Simulation summary

rhombohedral In4GaP2Sb3 [R3m, no. 160] by optB86b-vdW (remark: doubtful: it includes the strain energy of another functional's geometry) -> formation energy -0.1 eV atom⁻¹
SrMgO2 [P4/nmm] by MACE-MPA-0+D3(BJ) (machine-learned potential) -> formation energy -2.9 eV atom⁻¹